First-principles data

vdW-DF2 run on tetragonal mercury(I) fluoride in I4/mmm finished: unit cell volume = 162.2 Å³, number of atoms in the cell = 8, volume per atom = 20.28 Å³
vdW-DF3-opt2 run on monoclinic dithallium tritelluride in Cc finished: unit cell volume = 692.6 Å³, number of atoms in the cell = 20
HISS run on TiNb2WN4 in Pmm2 finished: cell volume (Z = 1) = 79.28 Å³
r2SCAN run on tetragonal ThAu2Al2 in P4/nmm finished: unit-cell volume (Z = 2) = 201.2 Å³